{"formula": "NbIr₃(100) with a Nb(110) overlayer", "xc": "r2SCAN+rVV10", "separation work [J/m^2]": 6.37, "shortest film–substrate distance [Å]": 2.66, "work function difference (film minus the substrate) [eV]": -0.352}
{"formula": "FeAl₃Si₂(001) with a TmMg(100) overlayer", "xc": "r2SCAN+rVV10", "separation work [J/m^2]": 3.15, "shortest film–substrate distance [Å]": 2.65, "work function difference (film minus the substrate) [eV]": -1.18}